At the r²SCAN level, orthorhombic FePSe (space group Pmn21) shows a Fe 3d PDOS per atom integrated over occupied states of 6.9, a barycentre of the filled part of the Fe 3d band referenced to the Fermi energy of -2.34 eV, a P 3p PDOS per atom integrated over occupied states of 3.4, a barycentre of the filled part of the P 3p band referenced to the Fermi energy of -4.13 eV, a Se 4p PDOS per atom integrated over occupied states of 4.3 and a barycentre of the filled part of the Se 4p band referenced to the Fermi energy of -4.75 eV. At the r²SCAN level, orthorhombic Ba4Fe3S6F4 (space group Pnma) shows an effective electron mass in the a direction of 18 m₀. At the r²SCAN level, orthorhombic BaAl2Si2 (space group Cmcm) shows an electric field gradient Vzz at Ba of -4.15 ×10²¹ V/m², an asymmetry parameter of the electric field gradient at Ba of 0.04, a Ba NQCC (absolute value) of 23.7 MHz, a max. NQR freq. (Ba) of 11.9 MHz, an electric field gradient Vzz at Al of 0.97 ×10²¹ V/m² and an asymmetry parameter of the electric field gradient at Al of 0.26. According to r²SCAN, neutral antisite Ag on the Na sublattice (Ag_Na) (site 2 of 2) in rhombohedral Na2AgSbBr6 (space group R3) (40-atom supercell, referenced to the pure elements) has a formation energy E_f of 2.74 eV.